Simulation summary

C₃H₆BrLiN₂ (P2₁/c) | r2SCAN+rVV10 | Vzz(Li): -0.101 ×10²¹ V/m² | asymmetry parameter of the electric field gradient at Li: 0.44 | modulus of the lithium nuclear quadrupole coupling e²Qq/h: 0.098 MHz | Li NQR frequency ν_NQR (highest line): 0.050 MHz | Vzz(Br): -3.41 ×10²¹ V/m² | asymmetry parameter of the electric field gradient at Br: 0.13
Ca1 O8 P2 Ti1 (P3̄m1) | r²SCAN | Vzz(Ca): -2.63 ×10²¹ V/m² | asymmetry parameter of the electric field gradient at Ca: 0.00 | modulus of the calcium nuclear quadrupole coupling e²Qq/h: 2.60 MHz | Ca NQR frequency ν_NQR (highest line): 0.556 MHz | Vzz(Ti): -0.89 ×10²¹ V/m² | asymmetry parameter of the electric field gradient at Ti: 0.00